1. Mn2OsSn (space group F-43m): PBEsol (remark: doubtful) total magnetic moment per atom 0.5 μB per atom
2. Cs2OsCl2F4 (space group Fmmm): r2SCAN+rVV10 a-axis hole effective mass 3.1 m0, c-axis hole effective mass 3.7 m0
3. RbZn2GaSe3S (space group C2/c): HSE06 calculated Eg 2.6 eV
4. molybdenum sulfide selenide (MoSeS) (space group P-3m1), Ni substitutional on Mo: r2SCAN+rVV10 with HSE06 band edges (remark: further charges may be stable) (+/0) CTL above the VBM 0.06 eV, (+/0) CTL below the CBM 1.21 eV, (0/-) CTL above the VBM 0.55 eV, (0/-) CTL below the CBM 0.72 eV, (-/2-) CTL above the VBM 1.04 eV, (-/2-) CTL below the CBM 0.23 eV
5. P42/mnm SnO2(100) on Pna21 MgSiN2(100): r2SCAN+rVV10 with HSE06 band edges valence band offset (SnO2 relative to MgSiN2) -1.03 eV, conduction band offset (SnO2 relative to MgSiN2) -3.77 eV
6. Ca5Al2 (space group Ibam): r2SCAN (remark: metallic, and in good metals electrons carry most of the heat) Pugh ratio (K/G) 1.49, longitudinal speed of sound 5.37 km/s, shear wave velocity 3.19 km/s, Debye sound velocity vD 3.54 km/s, T_Debye 332 K, amorphous limit of the lattice thermal conductivity 0.65 W m⁻¹ K⁻¹
7. WSb2S(110) (space group C2/m), slab thickness = 6.3 Å: PBEsol near-Fermi-level density of states (DOS, window half-width ≈ 0.2 eV) 0.445 states/eV per atom
8. LaNbF7 (space group P-1): r2SCAN+rVV10 density ρ 5.17 g/cm^3, decomposition energy (negative if stable) 15 meV atom⁻¹, cohesive energy (E_coh) 5.74 eV atom⁻¹
9. NaLiNi(PO4)F (space group P2_1/c): r2SCAN+U heat of formation -2.4 eV atom⁻¹
10. RbNaTcO4 (space group I-4): r2SCAN electron effective mass m* 4.30 m0
11. AlAsSe3 (space group C2/m): r2SCAN+rVV10 stiffness matrix element C46 6.4 GPa
12. Mg14NiMnO16 (space group P4/mmm), 300 K: r2SCAN+U intragranular κ_lat along the a axis (grain size 100 nm) 12 W m⁻¹ K⁻¹, b-axis lattice thermal conductivity of a single 100 nm grain 12 W m⁻¹ K⁻¹, c-axis lattice thermal conductivity of a single 100 nm grain 14 W m⁻¹ K⁻¹
13. Mn2CrTaO6 (space group R3): r2SCAN+U shear modulus G 92.1 GPa, elastic modulus (E) 240 GPa, Poisson ratio 0.30, density ρ 6.66 g/cm^3, K 197 GPa, elastic anisotropy index Aᵁ 0.17
14. Sn2Si2Ge (space group R3m), uniaxial strain ∥ [0001]: -2.4%: r2SCAN lowest zone-center optical phonon frequency (negative if imaginary) 37.53 cm^-1
15. C12H12N2S2 (space group P2_1): r2SCAN+rVV10 stiffness matrix element C11 20.2 GPa, stiffness matrix element C12 5.5 GPa, stiffness matrix element C13 14.0 GPa, stiffness matrix element C22 15.3 GPa, stiffness matrix element C23 8.6 GPa, stiffness matrix element C33 22.2 GPa
16. Pb5SnBr12 (space group C2/m): r2SCAN+rVV10 heat of formation -1.0 eV atom⁻¹